Q: What does r2SCAN give for Zr2Ir3Al9 (Cmcm)?
A: The unit-cell volume is 882.6 Å³, the number of formula units Z is 4 and the volume per atom is 15.76 Å³.

Task: estimate the r2SCAN result for ZrRuAs (P-62m).
Answer: unit-cell volume (9 atoms) 147.8 Å³

Q: What does r2SCAN give for LaNdCo2 (R3m)?
A: The unit-cell volume (hexagonal axes, 12 atoms) is 307.0 Å³.

Task: estimate the revPBE+D3 result for CsCl-type TmCd (Pm-3m).
Answer: unit-cell volume (2 atoms) 48.08 Å³ and volume per atom 24.04 Å³

Q: What does r2SCAN give for LiNi3Al2 (P-3m1)?
A: The unit-cell volume is 68.46 Å³ and the number of atoms in the cell is 6.

Q: What does r2SCAN give for Lu2MnPd2 (Cmce)?
A: The unit-cell volume (20 atoms) is 402.4 Å³ and the volume per atom is 20.12 Å³.

Q: What does r2SCAN+rVV10 give for CuNiO2 (C2/m) (remark: doubtful)?
A: The unit-cell volume is 75.34 Å³ and the number of atoms in the cell is 8.

Q: What does SevenNet-0 (machine-learned potential) give for Cd2Bi (P63/mmc)?
A: The unit-cell volume (Z = 2) is 163.1 Å³.

Q: What does optPBE-vdW give for La2NBi (P4/nmm)?
A: The unit-cell volume (8 atoms) is 225.0 Å³.

Task: estimate the SevenNet-0 (machine-learned potential) result for Ti5Mo3 (P4/mmm).
Answer: unit-cell volume 128.4 Å³ and number of formula units Z 1

Task: estimate the r2SCAN+rVV10 result for Ru3Se5F2 (P21/c).
Answer: unit-cell volume 683.6 Å³ and number of formula units Z 4

Q: What does r2SCAN+D3(BJ) give for Y3RhAgPdGa3 (P-6)?
A: The unit-cell volume (Z = 1) is 175.4 Å³ and the volume per atom is 19.49 Å³.

Task: estimate the r2SCAN+rVV10 result for MnS2 (R-3m).
Answer: unit-cell volume (hexagonal axes, Z = 6) 332.5 Å³

Q: What does PET-MAD-S 1.6 (machine-learned potential) give for Pt8Pd (I4/mmm)?
A: The unit-cell volume is 276.5 Å³, the number of formula units Z is 2 and the volume per atom is 15.36 Å³.

Task: estimate the HSE06 result for Sc4InAl3N8 (R3m).
Answer: unit-cell volume (hexagonal axes, 48 atoms) 493.9 Å³

Q: What does PBEsol give for BAl2N3 (Imm2)?
A: The unit-cell volume (12 atoms) is 106.1 Å³ and the volume per atom is 8.839 Å³.

Task: estimate the PBEsol result for TaSbSe5 (I4mm).
Answer: unit-cell volume 625.9 Å³, number of atoms in the cell 14 and volume per atom 44.70 Å³

Task: estimate the WC result for K2TiWN4 (I-4).
Answer: unit-cell volume 276.1 Å³ and number of formula units Z 2

Task: estimate the r2SCAN result for HfSiO4 (Cmmm).
Answer: unit-cell volume (Z = 2) 120.8 Å³ and volume per atom 10.07 Å³

Q: What does HSE06 give for Sc3Au2Cu (P-3m1)?
A: The unit-cell volume (Z = 2) is 226.6 Å³.

Q: What does revTPSS give for KScSn2O6 (Amm2)?
A: The unit-cell volume is 272.2 Å³ and the number of formula units Z is 2.

Task: estimate the PBEsol result for NiRhSb2Te2 (P-1).
Answer: unit-cell volume 264.7 Å³ and number of atoms in the cell 12

Q: What does r2SCAN+U give for Fe3OF7 (P2/m)?
A: The unit-cell volume (Z = 2) is 278.3 Å³.

Task: estimate the LDA result for rutile VO2 (P42/mnm).
Answer: unit-cell volume 55.97 Å³ and number of formula units Z 2

Task: estimate the PBEsol result for cubic SrVO3.
Answer: unit-cell volume 55.30 Å³, number of atoms in the cell 5 and volume per atom 11.06 Å³

Q: What does r2SCAN0 give for L12 PdAu3?
A: The unit-cell volume (Z = 1) is 66.92 Å³ and the volume per atom is 16.73 Å³.

Q: What does r2SCANh give for Mg3NiS4 (Pm-3m)?
A: The unit-cell volume (Z = 1) is 134.0 Å³.

Task: estimate the PBEsol result for Hf8Si7Ge (C2/m).
Answer: unit-cell volume 549.9 Å³ and number of formula units Z 2

Q: What does r2SCAN give for Li2TlN (Fm-3m)?
A: The unit-cell volume is 217.1 Å³, the number of atoms in the cell is 16 and the volume per atom is 13.57 Å³.

Task: estimate the r2SCAN result for MgZr2Rh3 (Cmmm).
Answer: unit-cell volume (12 atoms) 201.7 Å³ and volume per atom 16.81 Å³

Q: What does GFN1-xTB (tight binding) give for Bi2Se5 (C2/m)?
A: The unit-cell volume is 347.3 Å³ and the number of formula units Z is 2.

Q: What does r2SCAN give for Sc6BiP2S3 (C2/m)?
A: The unit-cell volume is 471.1 Å³ and the number of formula units Z is 2.